Simulation summary

At the r²SCAN+U level, MgTi2O5 in C2/c shows a volume of the conventional unit cell (Z = 4) of 337.6 Å³.
At the SevenNet-l3i5 (machine-learned potential) level, IrGa2 in P-62m shows a conventional cell volume of 137.2 Å³ and a number of formula units Z of 3.